Simulation summary

With PBEsol, we obtain for calcium hafnium sulfide (CaHfS₃) (Cmcm) a volume of the unit cell (20 atoms) of 411.8 Å³.
With r²SCAN, we obtain for Ag₆(TeO₆)(O₂) (R3̄) a volume of the unit cell (hexagonal axes) of 625.1 Å³ and a number of atoms in the cell of 45.
Calculations on chalcopyrite copper gallium sulfide with PBE yield a volume of the unit cell (Z = 4) of 311.2 Å³.
With r2SCAN+rVV10, we obtain for Sn₂Se₃Te (P6̄m2) a volume of the unit cell of 313.2 Å³ and a number of atoms in the cell of 12.
Calculations on Cu₂CdGeSe₂Te₂ (P1) with r²SCAN yield a volume of the unit cell of 206.4 Å³, a number of atoms in the cell of 8 and a volume per atom of 25.80 Å³.
With PBEsol+D3, we obtain for Al2InB3P3Sb3 (P31m) a volume of the unit cell (Z = 1) of 239.3 Å³.
With PBEsol, we obtain for Pt₃Si (Pm3̄m) a volume of the unit cell of 57.85 Å³ and a number of formula units Z of 1.
With r²SCAN, we obtain for Fe₂PtAl (P4/mmm) a volume of the unit cell (4 atoms) of 53.04 Å³.